DFT results

- B2 Co3 Lu1 (P6/mmm, No. 191): revPBE+D3 unit cell volume (Z = 1) 61.56 Å³
- Al2 As2 Ga1 In1 Sb2 (Fmm2, No. 42): SevenNet-l3i5 (machine-learned potential) unit cell volume 904.5 Å³, number of formula units Z 4
- H64 Si1 Sn15 (P1, No. 1): rev-vdW-DF2 unit cell volume 1287 Å³, number of atoms in the cell 80, volume per atom 16.09 Å³
- Mg1 Te5 Zn4 (P3m1, No. 156): r2SCAN+rVV10 unit cell volume 585.0 Å³, number of formula units Z 2, volume per atom 29.25 Å³
- cubic perovskite RbZnF<sub>3</sub>: PET-MAD-S 1.6 (machine-learned potential) unit cell volume 69.11 Å³, number of atoms in the cell 5
- AlIn2GaP4 (P-42m): PET-OMat-S+D3(BJ) (machine-learned potential) unit cell volume (8 atoms) 181.9 Å³
- Nb1 Sn1 Ti1 (P6<sub>3</sub>/mmc, No. 194): DFT-r2SCAN unit cell volume 113.5 Å³, number of formula units Z 2
- Li2 S3 Ti1 (Fddd, No. 70): r2SCAN+rVV10 unit cell volume 1548 Å³, number of formula units Z 16
- Hg2 Pb1 Se1 Te2 (P3m1, No. 156): DFT-PBEsol unit cell volume 214.3 Å³, number of atoms in the cell 6
- Ag3 Ni1 (Pm-3m, No. 221): SevenNet-0 (machine-learned potential) unit cell volume (Z = 1) 64.81 Å³
- Ga1 In1 Te2 (P4/mmm, No. 123): DFT-PBE unit cell volume 114.8 Å³, number of formula units Z 1
- As1 Au1 O4 (C2/c, No. 15): WC (remark: doubtful: it relaxed to a cell whose proportions differ from the given one's by over 8%) unit cell volume 385.8 Å³, number of formula units Z 4